Q: What does r2SCAN+rVV10 give for CsGdHgSe$_{3}$ (No. 63)?
A: The rms vibrational amplitude of cesium along a single axis at T = 0 K is 0.050 angstrom, the rms vibrational amplitude of gadolinium along a single axis at T = 0 K is 0.038 angstrom, the rms vibrational amplitude of mercury along a single axis at T = 0 K is 0.042 angstrom and the rms vibrational amplitude of selenium along a single axis at T = 0 K is 0.045 angstrom.

Task: estimate the r2SCAN+rVV10 result for NiPdTe$_{6}$ (No. 148).
Answer: imaginary dielectric function ε$_{2}$ (interband only) at 0.5 eV 98, imaginary dielectric function ε$_{2}$ (interband only) at 0.75 eV 91, imaginary dielectric function ε$_{2}$ (interband only) at 1 eV 77, imaginary dielectric function ε$_{2}$ (interband only) at 1.25 eV 50, imaginary dielectric function ε$_{2}$ (interband only) at 1.5 eV 36 and imaginary dielectric function ε$_{2}$ (interband only) at 2 eV 27

Task: estimate the r2SCAN+rVV10 result for body-centered tetragonal In(001) grown on cubic BaS(100), coincidence cell 2 (remark: this method failed a lab check: work of separation).
Answer: work of separation W$_{sep}$ 0.554 J/m2

Task: estimate the HSE06+SOC result for holes in CaMgSn (Pnma).
Answer: S at carrier concentration 1e+18 cm⁻³ and T = 300 K -33 μV K⁻¹, S at carrier concentration 1e+19 cm⁻³ and T = 300 K -26 μV K⁻¹, S at carrier concentration 1e+20 cm⁻³ and T = 300 K 39 μV K⁻¹ and S at carrier concentration 1e+21 cm⁻³ and T = 300 K 22 μV K⁻¹

Q: What does r2SCAN meta-GGA give for AgZn$_{3}$ (No. 44)?
A: The imaginary dielectric function ε$_{2}$ (interband only) at 3 eV is 13 and the imaginary dielectric function ε$_{2}$ (interband only) at 5 eV is 2.5.

Q: What does r2SCAN meta-GGA give for SrGaF$_{5}$ (No. 87)?
A: The ΔE(VB1–VB2) is 0.00 eV.

Task: estimate the r2SCAN meta-GGA result for TlAg$_{6}$O$_{8}$(NO$_{3}$) (No. 42).
Answer: ρλ product along the least favorable axis 33.9 ×10⁻¹⁶ Ω m²

Task: estimate the r2SCAN meta-GGA result for MnBO$_{3}$ (No. 15).
Answer: density 4.18 g/cm^3, formation energy with respect to competing phases 11 meV per atom and cohesive energy E$_{c}$ 5.91 eV atom⁻¹